Computed values

La4Mg7Ge6 (C2/m, no. 12) by r²SCAN -> hull distance 0.0 meV per atom, E_coh 3.66 eV/atom, electronic DOS g(E_F) 0.29 per eV per atom, bare linear specific-heat coefficient γ_b 11.7 mJ/(mol K²), density 4.76 g cm⁻³
Mn5Pd (P-3m1) by PBEsol+DMFT -> Sommerfeld coefficient γ 33.258 mJ/(mol K²)
Zr3C2P (P63/mmc, no. 194) by r²SCAN -> hull distance 10 meV per atom, E_coh 7.12 eV/atom, electronic DOS g(E_F) 0.25 per eV per atom, bare linear specific-heat coefficient γ_b 3.54 mJ/(mol K²), density 6.11 g cm⁻³
DyTiO3Cl (C2/m, no. 12) by r²SCAN -> constant-volume heat capacity at 50 K 22.2 J/(mol K), constant-volume heat capacity at 100 K 55.8 J/(mol K), constant-volume heat capacity at 200 K 97.8 J/(mol K), constant-volume heat capacity at 298 K 118.8 J/(mol K), constant-volume heat capacity at 600 K 140.4 J/(mol K), constant-volume heat capacity at 1000 K 145.8 J/(mol K)
VSnS4(110) (Imma, no. 74), 4.9 Å thin film by PBEsol+DMFT -> Sommerfeld coefficient γ 4.674 mJ/(mol K²)
Ca5RhAu4 (P4/mmm, no. 123) by r²SCAN -> hull distance 48 meV per atom, E_coh 3.67 eV/atom, electronic DOS g(E_F) 0.55 per eV per atom, bare linear specific-heat coefficient γ_b 13.0 mJ/(mol K²), density 8.00 g cm⁻³, DFT+SOC formation energy -0.720 eV/atom
Ca3BN3 (P4/mmm, no. 123) by r²SCAN, harmonic, at constant volume -> harmonic heat capacity at 298 K by r2SCAN 132.3 J/(mol K)
Y2Cu2O2SeS (P4mm, no. 99) by r²SCAN -> vibrational contribution to the entropy at 50 K 30.4 J/(mol K), vibrational contribution to the entropy at 100 K 86.4 J/(mol K), vibrational contribution to the entropy at 200 K 179.2 J/(mol K), vibrational contribution to the entropy at 298 K 246.4 J/(mol K), vibrational contribution to the entropy at 600 K 376.0 J/(mol K), vibrational contribution to the entropy at 1000 K 476.0 J/(mol K)
Sc2PtSi (P21/m) by r²SCAN -> hull distance 5 meV per atom, E_coh 5.70 eV/atom, electronic DOS g(E_F) 0.18 per eV per atom, bare linear specific-heat coefficient γ_b 1.68 mJ/(mol K²), density 6.93 g cm⁻³, DFT+SOC formation energy -1.093 eV/atom
NiWTe (P3m1) by PBEsol+DMFT -> Sommerfeld coefficient γ 6.654 mJ/(mol K²)
Cu2MnGaS4 (I-42m) by r²SCAN -> constant-volume heat capacity at 50 K 49.6 J/(mol K), constant-volume heat capacity at 100 K 104.0 J/(mol K), constant-volume heat capacity at 200 K 161.6 J/(mol K), constant-volume heat capacity at 298 K 180.0 J/(mol K), constant-volume heat capacity at 600 K 194.4 J/(mol K), constant-volume heat capacity at 1000 K 197.6 J/(mol K)
melt-quenched amorphous 95.3TiO2–4.7Bi2O3 (mol%) by r²SCAN+rVV10 (remark: a learned potential made the glass) -> vibrational entropy at 300 K 2.16 k_B per atom, ZPVE 72.5 meV per atom
CrWCN (P3m1, no. 156) by PBEsol+DMFT -> Sommerfeld coefficient γ 6.780 mJ/(mol K²)
TaFe2 (P63/mmc, no. 194) by r²SCAN -> constant-volume heat capacity at 50 K 16.5 J/(mol K), constant-volume heat capacity at 100 K 41.4 J/(mol K), constant-volume heat capacity at 200 K 62.7 J/(mol K), constant-volume heat capacity at 298 K 68.7 J/(mol K), constant-volume heat capacity at 600 K 73.2 J/(mol K), constant-volume heat capacity at 1000 K 74.4 J/(mol K) [lab value: heat capacity 17.878 cal/(mol K) (298 K)]
AuIn2 with silver occupying 2 out of 7 gold sites and aluminum occupying 3 out of 14 indium sites by r²SCAN -> volumetric change from elements to compound 2.69 %, Δ_fH -0.2336 eV/atom, formation energy relative to competing phases 0.0385 eV/atom
Mn6Ge2B (P-62m, no. 189) by r²SCAN -> hull distance 21 meV per atom, E_coh 3.92 eV/atom, electronic DOS g(E_F) 0.47 per eV per atom, bare linear specific-heat coefficient γ_b 10.08 mJ/(mol K²), density 7.01 g cm⁻³
SrNiIn (Pnma, no. 62) by r²SCAN -> hull distance 123 meV per atom, E_coh 3.20 eV/atom, electronic DOS g(E_F) 0.61 per eV per atom, bare linear specific-heat coefficient γ_b 4.35 mJ/(mol K²), density 6.22 g cm⁻³
AuPd3 (Cmmm, no. 65) by PBEsol+DMFT -> Sommerfeld coefficient γ 17.704 mJ/(mol K²)
Y2RhAu (Amm2, no. 38) by r²SCAN -> hull distance 22 meV per atom, E_coh 5.17 eV/atom, electronic DOS g(E_F) 0.61 per eV per atom, bare linear specific-heat coefficient γ_b 5.80 mJ/(mol K²), density 8.85 g cm⁻³, DFT+SOC formation energy -0.911 eV/atom
CaMg5Bi4 (P-3m1, no. 164) by GGA-PBEsol -> lowest ω_opt(Γ) (< 0 if imaginary) 32.75 1/cm, average linear CTE at 300 K 16.73 10⁻⁶/K, thermodynamic Grüneisen parameter γ_th at 300 K 1.414, isobaric heat capacity at 300 K 243.9 J/(mol K), S(298.15 K) 417.0 J/(mol K)
Y2CuAl8 (P4/mmm, no. 123) by r²SCAN -> hull distance 51 meV per atom, E_coh 4.06 eV/atom, electronic DOS g(E_F) 0.33 per eV per atom, bare linear specific-heat coefficient γ_b 8.6 mJ/(mol K²), density 3.78 g cm⁻³
VRhGe (P4/nmm, no. 129) by r²SCAN -> hull distance 36 meV per atom, E_coh 5.15 eV/atom, electronic DOS g(E_F) 0.30 per eV per atom, bare linear specific-heat coefficient γ_b 2.10 mJ/(mol K²), density 8.85 g cm⁻³
NdSeS (P21/c, no. 14) by r²SCAN -> hull distance 0.0 meV per atom, electronic DOS g(E_F) 0.06 per eV per atom, bare linear specific-heat coefficient γ_b 0.45 mJ/(mol K²), density 6.02 g cm⁻³
RbNa2NbO4 (I-42m, no. 121) by r²SCAN -> constant-volume heat capacity at 50 K 42.4 J/(mol K), constant-volume heat capacity at 100 K 92.8 J/(mol K), constant-volume heat capacity at 200 K 141.6 J/(mol K), constant-volume heat capacity at 298 K 164.0 J/(mol K), constant-volume heat capacity at 600 K 188.0 J/(mol K), constant-volume heat capacity at 1000 K 195.2 J/(mol K)
A15 trimolybdenum silicide (Mo3Si) (Pm-3n, no. 223) by PBEsol+DMFT -> Sommerfeld coefficient γ 4.808 mJ/(mol K²)
CuGeSiP3 (Cm, no. 8) by r²SCAN -> vibrational contribution to the entropy at 50 K 9.6 J/(mol K), vibrational contribution to the entropy at 100 K 36.6 J/(mol K), vibrational contribution to the entropy at 200 K 94.2 J/(mol K), vibrational contribution to the entropy at 298 K 141.6 J/(mol K), vibrational contribution to the entropy at 600 K 237.0 J/(mol K), vibrational contribution to the entropy at 1000 K 311.4 J/(mol K)
Ta2VAu2 (I4/mmm) by r²SCAN -> hull distance 18 meV per atom, E_coh 5.63 eV/atom, electronic DOS g(E_F) 0.69 per eV per atom, bare linear specific-heat coefficient γ_b 8.15 mJ/(mol K²), density 16.08 g cm⁻³, DFT+SOC formation energy -0.168 eV/atom
LaRuN2 (P3121, no. 152), constrained to the LaFeN2 lattice by PBEsol+DMFT -> Sommerfeld coefficient γ 8.524 mJ/(mol K²)
Y4Co4Si3Ge (I4mm, no. 107) by PBEsol+DMFT -> Sommerfeld coefficient γ 24.00 mJ/(mol K²)
Ru2Sb3 (R-3c, no. 167), constrained to the Fe2Sb3 lattice by PBEsol+DMFT -> Sommerfeld coefficient γ 7.380 mJ/(mol K²)
Y5Hf3N8 (R-3m, no. 166) by r²SCAN -> hull distance 7 meV per atom, E_coh 6.85 eV/atom, electronic DOS g(E_F) 0.20 per eV per atom, bare linear specific-heat coefficient γ_b 7.7 mJ/(mol K²), density 8.54 g cm⁻³, DFT+SOC formation energy -1.971 eV/atom
NaMoCl6 (R-3) by PBEsol+DMFT -> Sommerfeld coefficient γ 52.504 mJ/(mol K²)